With PBEsol, we obtain for tetragonal Sr2Ca2SbBiO [I4mm] a volume of the conventional unit cell of 383.5 Å³ and a number of atoms in the cell of 14.
Calculations on Rb3Ru2F9 [R3m] with r2SCAN+rVV10 yield a volume of the unit cell (hexagonal axes) of 661.9 Å³ and a number of formula units Z of 3.